Calculated properties

With PBEsol, we obtain for zinc-blende BP (space group F-43m) (-0.5% uniaxial strain along [110]) a lowest optical phonon at the zone centre (negative if imaginary) of 810.3 cm⁻¹, a mean lattice thermal conductivity at 300 K of 520.3 W/(m K) and a mean lattice thermal conductivity at 300 K with a single isotope of each element of 583.9 W/(m K). In experiments on unstrained BP (cubic, F-43m), the thermal conductivity is 500 W/(m K) (298 K). Calculations on the Pd-Cu-Sn compound PdCuSn2 (space group No. 164) with PET-OMat-S (machine-learned potential) yield a lowest optical phonon at the zone centre (negative if imaginary) of 108.5 cm⁻¹. Calculations on alpha-quartz SiO2 (space group No. 152) (+2.4% strain applied along the [0001] axis) with PBEsol yield a lowest optical phonon at the zone centre (negative if imaginary) of 115.5 cm⁻¹, a mean lattice thermal conductivity at 300 K of 4.198 W/(m K), a lattice thermal conductivity across the c axis at 300 K of 3.404 W/(m K), a lattice thermal conductivity along the c axis at 300 K of 5.785 W/(m K) and a mean lattice thermal conductivity at 300 K with a single isotope of each element of 4.206 W/(m K). Experiment gives unstrained SiO2 (quartz, P3121) a thermal conductivity of 7.69 W/(m K) (average over directions). Experiment gives unstrained SiO2 (α-quartz, P3121) a thermal conductivity of 6.69 W/(m K) (single crystal, in the basal plane) and a thermal conductivity of 10.4 W/(m K) (single crystal, along c, 300 K). With PBEsol, we obtain for AlB2N2P (space group I-4m2) a lowest optical phonon at the zone centre (negative if imaginary) of 278.2 cm⁻¹.